DFT results

orthorhombic Rb₂NiP₂ [Cmcm]; r2SCAN+rVV10; formation energy: -0.31 eV/atom
YbAg [Pm-3m]; r²SCAN; formation energy: -0.34 eV/atom
rhombohedral PbAcSnF₇ [R3m]; r2SCAN+rVV10; formation energy: -3.32 eV/atom
Li3NpN3 [Pm-3m]; r²SCAN; formation energy: -1.08 eV/atom
hexagonal LaInGe [P6₃/mmc]; PET-OMAD-S (machine-learned potential); formation energy: -0.53 eV/atom
tetragonal Ra₃Ba₂Zr₃O₁₁ [P4mm]; r²SCAN; formation energy: -3.38 eV/atom
tetragonal ThSi₂N₄ [I4̄]; r²SCAN; formation energy: -1.44 eV/atom
tetragonal LuZrPd₂ [P4/nmm]; r²SCAN; formation energy: -0.79 eV/atom
Zn2HfO(PO4)2 [I4cm]; r²SCAN; formation energy: -2.46 eV/atom
tetragonal ScZrCu₂ [P4/mmm], treated as non-magnetic; r²SCAN; formation energy: -0.17 eV/atom
tetragonal BaOs₂Si₂ [I4/mmm]; r²SCAN; formation energy: -0.46 eV/atom
tetragonal Cs₅CuO₂Se [P4/mmm]; r2SCAN+rVV10; formation energy: -1.23 eV/atom